Calculated properties

At the r2SCAN+rVV10 level, SiAs2S4 in C2 shows a net moment of 0.00 μB/formula unit.